Simulation summary

compound  symmetry  theory  mean Ga–neighbor distance (4 nearest neighbors) [Å]  mean Al–neighbor distance (4 nearest neighbors) [Å]
In4AlGa3N8  Pm, monoclinic  DFT-PBE  2.016  1.946
In8AlGaSb10  Cm, monoclinic  DFT-r2SCAN  2.691  2.702